{"formula": "In2Hf7N8(0001) surface", "sg": "P-6m2, no. 187", "xc": "DFT-r2SCAN", "workfunction [eV]": 3.7}
{"formula": "Ta2AuAl(100) surface", "sg": "I4/mmm, no. 139", "case": "9.7 Å film", "xc": "DFT (LDA)", "workfunction [eV]": 4.5}
{"formula": "CsZnTl4(011) surface", "sg": "Immm, no. 71", "xc": "RPBE", "workfunction [eV]": 2.9}
{"formula": "W3B(11-20) surface", "sg": "R-3c, no. 167", "xc": "DFT-r2SCAN", "workfunction [eV]": 4.3}
{"formula": "Pd2Au6Al", "case": "(100) thin film, about 14 Å thick (on the ordered crystal's own axes), with Ag for the outermost Au", "xc": "DFT-PBEsol", "workfunction [eV]": 4.6}
{"formula": "CoPt4(105) surface", "sg": "I4/mmm, no. 139", "case": "top layer CoPt4, then CoPt4", "xc": "DFT-r2SCAN", "workfunction [eV]": 5.5}
{"formula": "ScIrGe(101) surface", "sg": "Pnma, no. 62", "case": "top layer ScGe, then Sc", "xc": "DFT-r2SCAN", "workfunction [eV]": 3.5}
{"formula": "Sr3Fe2O7(101) surface", "sg": "I4/mmm, no. 139", "case": "top layer FeO, then O and Sr", "xc": "DFT-r2SCAN", "workfunction [eV]": 4.0}
{"formula": "TiTaC2(10-10) surface", "sg": "P-3m1, no. 164", "case": "8.9 Å film", "xc": "DFT-PBEsol", "workfunction [eV]": 4.2}
{"formula": "Ir4Rh(110) surface", "sg": "I4/m, no. 87", "case": "8.5 Å film", "xc": "v2-sregTM", "workfunction [eV]": 5.1}
{"formula": "UTi(010) surface", "sg": "Pmma, no. 51", "xc": "DFT-PBEsol", "workfunction [eV]": 3.5}
{"formula": "La2RhN3", "sg": "Immm", "case": "(011) surface, ending in N over Rh", "xc": "DFT-r2SCAN", "workfunction [eV]": 4.9}